Computed values

Within DFT (r2SCAN), Mn2Au3Al3 (P6_3/mcm) is found to have a N(EF) of 0.27 per eV per atom. PdV2S5 (C2/m) was studied in DFT (r2SCAN), where its Pd 4d orbital occupancy per atom equals 8.9, its barycentre of the filled part of the Pd 4d band referenced to the Fermi energy equals -3.16 eV, its V 3d orbital occupancy per atom equals 3.8, its barycentre of the filled part of the V 3d band referenced to the Fermi energy equals -2.66 eV, its S 3p orbital occupancy per atom equals 4.4 and its barycentre of the filled part of the S 3p band referenced to the Fermi energy equals -3.59 eV. Within DFT (r2SCAN), K3Li2HgF8 (P-3m1) is found to have a magnetic moment at the Hg site of 0.24 μB. Within DFT (r2SCAN), MnZn2P2 (P-3m1) is found to have a max. atomic moment of 4.35 μB, a μ_0M_s of 0.00 T and a lowest energy among non-FM spin configurations, referenced to FM of -34 meV per magnetic atom. YRu6P4 (P-6m2) was studied in DFT (r2SCAN), where its volume-normalised absorption cross-section of a small spherical particle in water over 400–700 nm equals 11 μm²/μm³ and its volume-normalised absorption cross-section of a small spherical particle in water over 700–1350 nm equals 4.4 μm²/μm³. Va_{Po}[0] in Ba2PoMnO6 (Fm-3m) (cell size N_atoms = 40) was studied in TM (remark: not the ground state; doubtful: the moment doesn't fit the electron count, so bands are partly filled on this k-mesh), where its total spin magnetic moment of the cell equals 8.764 μB and its maximum spin magnetic moment on a single atom equals 2.796 μB. Within DFT (r2SCAN), holmium pentaphosphide (HoP5) (P2_1/m) (600 K) is found to have a frequency at 50% cumulative lattice thermal conductivity for 100 nm grains of 66 cm⁻¹ and a frequency at 90% cumulative lattice thermal conductivity for 100 nm grains of 166 cm⁻¹. Within hybrid DFT (HSE06), LiAm2Br6 (C2/m) is found to have a theoretical band gap in one spin channel of 5.02 eV. Within hybrid DFT (HSE06), CsNbOBr4 (C2) is found to have a theoretical E_gap of 3.02 eV. Within DFT (r2SCAN), Sc2CuSi2 (C2/m) (remark: the magnetic order is undecided) is found to have a max. atomic moment of 0.14 μB, a μ_0M_s of 0.06 T and an absolute DOS spin polarization at EF of 36 %. Within r²SCAN+rVV10, tetragonal K2PtCl4(100) deposited on rhombohedral La2GeI2(0001), coincidence cell 2 is found to have an ideal work of separation of 0.149 J/m², a closest atomic contact across the interface of 3.41 Å and an interfacial dipole of -0.689 eV. Within DFT (r2SCAN), Zr3Cu2AuAl3 (P-62m) is found to have a real part of the dielectric constant at a wavelength of 633 nm of 3.1 and an ε2 at 633 nm of 24. In experiments on Zr5Si3 (P63/mcm), the Debye temperature is 434 K (calorimetric, low-temperature specific heat). Within vdW-DF3-opt2, Mn5Si3-type Zr5Si3 (P63/mcm) is found to have a longitudinal wave velocity vl of 6.47 km s⁻¹, a transverse sound speed cT of 3.79 km s⁻¹ and a characteristic Debye temperature Θ of 468 K. AlGa4N3As2 (P1) was studied in hybrid DFT (HSE06), where its mass density equals 5.551 g/cm3, its nearest-neighbor distance averaged over all atoms equals 2.049 Å, its unit-cell edge length a equals 4.935 Å, its lattice parameter b equals 5.962 Å, its c equals 6.059 Å and its Al–neighbour distance averaged over the 2 closest atoms equals 1.939 Å. PtAgZn6 (P-6m2) was studied in DFT (r2SCAN), where its formation energy equals -0.20 eV atom⁻¹. Holes in rock-salt CsH (Fm-3m) was studied in HSE06 with spin–orbit coupling, where its thermoelectric power at 600 K and a carrier density of 1e+18 cm⁻³ equals 663 uV/K, its thermoelectric power at 600 K and a carrier density of 1e+19 cm⁻³ equals 465 uV/K, its thermoelectric power at 600 K and a carrier density of 1e+20 cm⁻³ equals 271 uV/K and its thermoelectric power at 600 K and a carrier density of 1e+21 cm⁻³ equals 109 uV/K.